La₃PdCu₂In₃ (P-62m, No. 189) | DFT-r2SCAN | modulus of the palladium nuclear quadrupole coupling e²Qq/h: 33.0 MHz | highest-frequency Pd NQR line: 9.89 MHz | Vzz at the Cu nucleus: 6.64 ×10²¹ V/m² | ηQ(Cu): 0.00 | modulus of the copper nuclear quadrupole coupling e²Qq/h: 35.3 MHz | highest-frequency Cu NQR line: 17.7 MHz
platinum ditelluride (P6₃mc, No. 186), 2D sheet, 2L | rVV10 | energy of cleavage: 0.58 J/m^2